Computed values

[r2SCAN meta-GGA] Y3Zn3In2 (Cmcm): E above hull = 56 meV atom⁻¹, E_coh = 3.19 eV per atom, Fermi-level density of states = 0.61 per eV per atom, γ_band = 11.52 mJ/(mol K²), crystallographic density D_x = 6.30 g/cc
[r2SCAN meta-GGA] Pd4Si (Fdd2, no. 43): E above hull = 83 meV atom⁻¹, E_coh = 4.62 eV per atom, Fermi-level density of states = 0.45 per eV per atom, γ_band = 5.35 mJ/(mol K²), crystallographic density D_x = 9.90 g/cc; vs observed: Pd4Si (amorphous): Sommerfeld coefficient 1.55 ×10⁻⁴ k_B/K per atom (specific heat), density 10.3 g/cm³ (298 K)
[r2SCAN meta-GGA] Sc2Ti3Sn4 (P2_1/c, no. 14): E above hull = 0.0 meV atom⁻¹, E_coh = 4.45 eV per atom, Fermi-level density of states = 0.51 per eV per atom, γ_band = 10.80 mJ/(mol K²), crystallographic density D_x = 6.18 g/cc, formation energy with SOC = -0.542 eV per atom
[r2SCAN meta-GGA] Pt2Zn3 (Fdd2, no. 43): E above hull = 68 meV atom⁻¹, E_coh = 3.65 eV per atom, Fermi-level density of states = 0.28 per eV per atom, γ_band = 3.30 mJ/(mol K²), crystallographic density D_x = 13.63 g/cc, formation energy with SOC = -0.468 eV per atom
[r2SCAN meta-GGA] TaAu2 (I4/mmm, no. 139): E above hull = 13 meV atom⁻¹, E_coh = 5.02 eV per atom, Fermi-level density of states = 0.53 per eV per atom, γ_band = 3.78 mJ/(mol K²), crystallographic density D_x = 18.28 g/cc, formation energy with SOC = -0.109 eV per atom
[r2SCAN meta-GGA] NiZr2Se4 (C2/m, no. 12): E above hull = 99 meV atom⁻¹, E_coh = 4.99 eV per atom, Fermi-level density of states = 0.27 per eV per atom, γ_band = 4.48 mJ/(mol K²), crystallographic density D_x = 6.31 g/cc
[r2SCAN+rVV10] Ba2La3Te6 (C2/m, no. 12): E above hull = 49 meV atom⁻¹, E_coh = 4.84 eV per atom, Fermi-level density of states = 0.34 per eV per atom, γ_band = 8.7 mJ/(mol K²), crystallographic density D_x = 5.41 g/cc, formation energy with SOC = -1.910 eV per atom
[r2SCAN meta-GGA] Hf3CrPt12 (P4/mmm, no. 123): E above hull = 1 meV atom⁻¹, E_coh = 6.62 eV per atom, Fermi-level density of states = 0.54 per eV per atom, γ_band = 20.3 mJ/(mol K²), crystallographic density D_x = 19.23 g/cc, formation energy with SOC = -0.919 eV per atom
[r2SCAN meta-GGA] LaRhCu2 (Pmmn): E above hull = 99 meV atom⁻¹, E_coh = 4.63 eV per atom, Fermi-level density of states = 0.43 per eV per atom, γ_band = 4.08 mJ/(mol K²), crystallographic density D_x = 8.60 g/cc
[r2SCAN+rVV10] Ba2AlBiAs (P2_1/m, no. 11): E above hull = 108 meV atom⁻¹, E_coh = 3.72 eV per atom, Fermi-level density of states = 0.39 per eV per atom, γ_band = 4.55 mJ/(mol K²), crystallographic density D_x = 5.37 g/cc, formation energy with SOC = -0.948 eV per atom
[r2SCAN meta-GGA] Pd4CuAg3 (I4/mmm): E above hull = 38 meV atom⁻¹, E_coh = 3.66 eV per atom, Fermi-level density of states = 0.41 per eV per atom, γ_band = 7.84 mJ/(mol K²), crystallographic density D_x = 11 g/cc
[r2SCAN+rVV10] ordered HgTe0.75S0.25 (P-4m2, no. 115): E above hull = 30 meV atom⁻¹, E_coh = 1.85 eV per atom, Fermi-level density of states = 0.006 per eV per atom, γ_band = 0.026 mJ/(mol K²), crystallographic density D_x = 7.82 g/cc, formation energy with SOC = -0.167 eV per atom
[r2SCAN meta-GGA] La2RuAu (P2/m, no. 10): E above hull = 62 meV atom⁻¹, E_coh = 4.91 eV per atom, Fermi-level density of states = 0.52 per eV per atom, γ_band = 4.92 mJ/(mol K²), crystallographic density D_x = 9.60 g/cc, formation energy with SOC = -0.514 eV per atom
[r2SCAN meta-GGA] V2CoPtH (P4/mmm, no. 123): E above hull = 33 meV atom⁻¹, E_coh = 4.77 eV per atom, Fermi-level density of states = 0.46 per eV per atom, γ_band = 5.45 mJ/(mol K²), crystallographic density D_x = 11.01 g/cc, formation energy with SOC = -0.355 eV per atom
[r2SCAN meta-GGA] Ca2Pt2P (C2/c, no. 15): E above hull = 104 meV atom⁻¹, E_coh = 4.86 eV per atom, Fermi-level density of states = 0.40 per eV per atom, γ_band = 4.75 mJ/(mol K²), crystallographic density D_x = 8.34 g/cc, formation energy with SOC = -1.051 eV per atom
[r2SCAN meta-GGA] Cr4Al13Ge4 (F-43m, no. 216): E above hull = 103 meV atom⁻¹, E_coh = 3.68 eV per atom, Fermi-level density of states = 0.19 per eV per atom, γ_band = 9.2 mJ/(mol K²), crystallographic density D_x = 4.27 g/cc
[r2SCAN meta-GGA] CuAg2Zn3 (Cmmm, no. 65): E above hull = 35 meV atom⁻¹, E_coh = 2.39 eV per atom, Fermi-level density of states = 0.22 per eV per atom, γ_band = 3.06 mJ/(mol K²), crystallographic density D_x = 9.07 g/cc
[r2SCAN+rVV10] Ga2SnBi (P21/m): E above hull = 123 meV atom⁻¹, E_coh = 2.90 eV per atom, Fermi-level density of states = 0.43 per eV per atom, γ_band = 4.00 mJ/(mol K²), crystallographic density D_x = 7.79 g/cc, formation energy with SOC = 0.126 eV per atom
[r2SCAN meta-GGA] LaPdAlGe2 (I-4m2, no. 119): E above hull = 88 meV atom⁻¹, E_coh = 4.62 eV per atom, Fermi-level density of states = 0.61 per eV per atom, γ_band = 7.20 mJ/(mol K²), crystallographic density D_x = 7.08 g/cc
[r2SCAN meta-GGA] PdCd2Ga (P6_3/mmc, no. 194): E above hull = 2 meV atom⁻¹, E_coh = 2.60 eV per atom, Fermi-level density of states = 0.23 per eV per atom, γ_band = 2.12 mJ/(mol K²), crystallographic density D_x = 9.01 g/cc
[r2SCAN meta-GGA] BaPdAl4 (Cmcm, no. 63): E above hull = 138 meV atom⁻¹, E_coh = 3.80 eV per atom, Fermi-level density of states = 0.32 per eV per atom, γ_band = 4.50 mJ/(mol K²), crystallographic density D_x = 4.58 g/cc
[r2SCAN meta-GGA] AgHg2TcF6 (P2/m, no. 10): E above hull = 0.0 meV atom⁻¹, E_coh = 3.28 eV per atom, Fermi-level density of states = 0.14 per eV per atom, γ_band = 3.4 mJ/(mol K²), crystallographic density D_x = 6.59 g/cc, formation energy with SOC = -1.738 eV per atom
[r2SCAN+rVV10] Pd2Bi3 (R-3c): E above hull = 59 meV atom⁻¹, E_coh = 3.50 eV per atom, Fermi-level density of states = 0.50 per eV per atom, γ_band = 5.90 mJ/(mol K²), crystallographic density D_x = 11.12 g/cc, formation energy with SOC = -0.156 eV per atom
[r2SCAN meta-GGA] BaMgAl3 (I-4m2): E above hull = 7 meV atom⁻¹, E_coh = 3.13 eV per atom, Fermi-level density of states = 0.35 per eV per atom, γ_band = 4.15 mJ/(mol K²), crystallographic density D_x = 3.20 g/cc
[r2SCAN+rVV10] Ag6NbCl12 (R-3, no. 148): E above hull = 30 meV atom⁻¹, E_coh = 3.11 eV per atom, Fermi-level density of states = 0.47 per eV per atom, γ_band = 20.9 mJ/(mol K²), crystallographic density D_x = 4.36 g/cc
[r2SCAN+rVV10] VAt2Cl (Cmcm, no. 63): E above hull = 42 meV atom⁻¹, Fermi-level density of states = 0.47 per eV per atom, γ_band = 4.40 mJ/(mol K²), crystallographic density D_x = 6.37 g/cc, formation energy with SOC = -0.797 eV per atom
[r2SCAN meta-GGA] Y2RhGa (P21/m): E above hull = 43 meV atom⁻¹, E_coh = 4.91 eV per atom, Fermi-level density of states = 0.87 per eV per atom, γ_band = 8.16 mJ/(mol K²), crystallographic density D_x = 6.46 g/cc
[r2SCAN+rVV10] La3IrNSe (P2_1/m, no. 11): E above hull = 123 meV atom⁻¹, E_coh = 6.05 eV per atom, Fermi-level density of states = 0.47 per eV per atom, γ_band = 6.66 mJ/(mol K²), crystallographic density D_x = 6.97 g/cc, formation energy with SOC = -1.399 eV per atom
[r2SCAN meta-GGA] AgMn4Se8 (F-43m, no. 216): E above hull = 14 meV atom⁻¹, E_coh = 3.39 eV per atom, Fermi-level density of states = 0.40 per eV per atom, γ_band = 12.1 mJ/(mol K²), crystallographic density D_x = 5.47 g/cc
[r2SCAN meta-GGA] Nb4VIr5 (P4/mmm): E above hull = 8 meV atom⁻¹, E_coh = 7.19 eV per atom, Fermi-level density of states = 0.72 per eV per atom, γ_band = 17.0 mJ/(mol K²), crystallographic density D_x = 14.91 g/cc, formation energy with SOC = -0.588 eV per atom
[r2SCAN meta-GGA] ScZr2NiCu2Al3 (Amm2, no. 38): E above hull = 4 meV atom⁻¹, E_coh = 4.85 eV per atom, Fermi-level density of states = 0.58 per eV per atom, γ_band = 12.42 mJ/(mol K²), crystallographic density D_x = 5.60 g/cc
[r2SCAN meta-GGA] Ni12AlSn3 (P4/mmm, no. 123): E above hull = 10 meV atom⁻¹, E_coh = 4.52 eV per atom, Fermi-level density of states = 0.51 per eV per atom, γ_band = 19.2 mJ/(mol K²), crystallographic density D_x = 9.28 g/cc, formation energy with SOC = -0.196 eV per atom